DFT results

Zn$_{4}$Zr$_{5}$ (space group No. 193) was studied in r²SCAN, where its elastic tensor component C$_{11}$ equals 173 GPa, its elastic tensor component C$_{12}$ equals 88.3 GPa, its elastic tensor component C$_{13}$ equals 65.1 GPa, its elastic tensor component C$_{33}$ equals 147 GPa and its elastic tensor component C$_{44}$ equals 54.2 GPa. Within r²SCAN, the (010) facet of Pd$_{4}$Eu$_{3}$As$_{4}$ (space group No. 47) (outermost layer EuPd$_{3}$As$_{2}$, subsurface Eu$_{2}$PdAs$_{2}$ and, on the other side, outermost layer Eu$_{2}$PdAs$_{2}$, subsurface EuPd$_{3}$As$_{2}$) is found to have an average surface energy of the two slab faces of 1.23 J/m² and a mean direction-averaged surface stress (tensile positive) of 0.5 N/m. FeIr2Pt (space group I-4m2) was studied in PET-OMat-S (machine-learned potential), where its polycrystalline shear modulus in the Voigt-Reuss-Hill approximation equals 156.7 GPa, its aggregate Young's modulus Y (VRH) equals 362.9 GPa, its elastic constant C$_{11}$ equals 311.7 GPa, its elastic constant C$_{12}$ equals 115.6 GPa, its elastic constant C$_{13}$ equals 95.70 GPa and its elastic constant C$_{33}$ equals 354.2 GPa. Within vdW-DF2, C4H6Se4 (space group P21/c) is found to have a DOS within ~0.4 eV of E$_{F}$ of 0.223 states/eV per atom. Hg$_{2}$Ba$_{4}$AsP$_{3}$ (space group No. 1) (Cm-type order, 31% pairs of dissimilar atoms) was studied in PBEsol (remark: doubtful: it relaxed to a cell whose proportions differ from the given one's by over 8%), where its E − E(Cm order, 44% unlike pairs) equals 7.932 meV per atom. Cu$_{4}$YCa$_{2}$Ge$_{4}$ (space group No. 71) was studied in r²SCAN, where its shear modulus equals 58.7 GPa, its Young's modulus equals 144 GPa, its Poisson ratio equals 0.23, its density equals 6.06 g/cm3, its bulk modulus (K) equals 87.9 GPa and its A$_{U}$ equals 0.05. Within r²SCAN, Zn$_{8}$MgSc$_{3}$ (space group No. 156) is found to have a mean atoms-in-molecules (AIM) basin volume for Sc of 12.4 Å3, a mean atoms-in-molecules (AIM) basin volume for Mg of 6.7 Å3 and a mean atoms-in-molecules (AIM) basin volume for Zn of 19.1 Å3. AgSrCl$_{4}$ (space group No. 59) was studied in r²SCAN+rVV10, where its absorption cross section per unit volume of a small sphere in water from 400 to 700 nm equals 12 μm²/μm³ and its absorption cross section per unit volume of a small sphere in water from 700 to 1350 nm equals 17 μm²/μm³. Within r²SCAN, Sn$_{3}$Nb$_{2}$Y$_{4}$C$_{3}$ (space group No. 15) is found to have a DOS at E$_{F}$ of 0.38 per eV per atom. InP (space group No. 36) was studied in r²SCAN+D4+SOC, where its calculated band gap equals 1.1 eV. In experiments on InP (sphalerite, F-43m), the band gap is 1.35 eV (at Γ). BaCl4 (space group P-1) was studied in r²SCAN+rVV10 shifted to the HSE06 gap, where its direct absorption onset at α = 10 μm⁻¹ equals 4.17 eV, its absorption coefficient at 589 nm from direct transitions equals 0.00 per μm and its photovoltaic efficiency limit of a 0.5 μm film from direct optical transitions equals 0.0 %. Ti2CrCo (space group P4/mmm) was studied in r²SCAN with spin–orbit coupling, where its magnetic polarization J (spin only) equals 0.31 T. PdSe2S2 (space group P-1) was studied in r²SCAN, where its V$_{zz}$ at the Se nucleus equals 32.4 ×10²¹ V/m², its η$_{Q}$(Se) equals 0.32, its V$_{zz}$ at the S nucleus equals 14.4 ×10²¹ V/m², its η$_{Q}$(S) equals 0.43, its magnitude of the S quadrupole coupling constant equals 24.1 MHz and its frequency of the uppermost S NQR line equals 12.4 MHz. PaMg$_{2}$Tl$_{3}$Se$_{6}$ (space group No. 12) was studied in r²SCAN+rVV10, where its mean atoms-in-molecules (AIM) basin volume for Tl equals 29.6 Å3, its mean atoms-in-molecules (AIM) basin volume for Mg equals 6.3 Å3, its mean atoms-in-molecules (AIM) basin volume for Pa equals 19.8 Å3 and its mean atoms-in-molecules (AIM) basin volume for Se equals 33.2 Å3. CuLaOS (space group No. 129) was studied in BSE on r²SCAN, where its S K-edge linear dichroism equals 0.18 Mb and its BSE core-exciton binding energy of the first S K-edge peak equals -1.3 eV. Within r²SCAN+rVV10 shifted to the HSE06 gap, Na4HgBi2 (space group R-3m) is found to have a calculated absorption onset energy minus bandgap of 0.53 eV, a direct absorption onset at α = 10 μm⁻¹ of 1.88 eV and a photovoltaic efficiency limit of a 0.5 μm film from direct optical transitions of 11.0 %. Within r²SCAN+rVV10, a-Si$_{0.78}$Al$_{0.22}$O$_{x}$N$_{y}$ (N/(N+O) = 0.55) (remark: a learned potential made the glass; this method failed its lab check; its conductivities tend to be low) is found to have an Allen–Feldman thermal conductivity κ$_{AF}$ at T = 600 K of 1.53 W m-1 K-1. YRhGe2 (space group Immm) was studied in r²SCAN, where its ω$_{p}$ equals 3.21 eV, its root-mean-square Fermi velocity equals 5.50 ×10⁵ m/s, its ρλ equals 27.1 ×10⁻¹⁶ Ω m², its lowest Drude plasma frequency equals 1.89 eV, its max. plasma freq. equals 4.80 eV and its product of bulk resistivity and mean free path (ρ$_{0λ}$) along the optimal axis equals 12.7 ×10⁻¹⁶ Ω m². Cs2Ni3CoF12 (space group C2/m) was studied in r²SCAN+U, where its first-neighbor distance r(Co–F) equals 1.91 Å, its first-neighbor distance r(Ni–F) equals 1.92 Å and its first-neighbor distance r(Cs–F) equals 3.12 Å. Within r²SCAN+rVV10 with HSE06 band edges, Cd vacancy in MgCdTe2 (space group R3m) (remark: further charges may be stable) is found to have a (−/2−) double acceptor level above the valence band of 1.15 eV and a (−/2−) double acceptor level below the conduction band of 1.07 eV. Within r²SCAN, V$_{6}$Ti$_{7}$ (space group No. 166) is found to have a V$_{zz}$ at the V nucleus of -3.79 ×10²¹ V/m², a η$_{Q}$(V) of 0.79, a magnitude of the V quadrupole coupling constant of 4.77 MHz and a frequency of the uppermost V NQR line of 0.954 MHz. Within r²SCAN, Sn$_{3}$Pd$_{2}$RhScLa$_{2}$ (space group No. 38) (remark: metallic, and in good metals electrons carry most of the heat) is found to have a ratio of bulk modulus to shear modulus of 2.61, a longitudinal sound velocity of 4.22 km s⁻¹, a transverse sound velocity of 2.12 km s⁻¹, a mean sound velocity v$_{m}$ of 2.38 km s⁻¹, a Θ$_{D}$ of 251 K and a minimum phonon thermal conductivity of 0.59 W m-1 K-1. Ag$_{2}$SiSe$_{3}$ (space group No. 14) was studied in HSE06, where its calculated E$_{g}$^dir equals 1.77 eV. InCa$_{4}$Si$_{3}$ (space group No. 25) was studied in r²SCAN, where its elastic tensor component C$_{44}$ equals 30.6 GPa, its elastic tensor component C$_{55}$ equals 38.6 GPa and its elastic tensor component C$_{66}$ equals 45.9 GPa.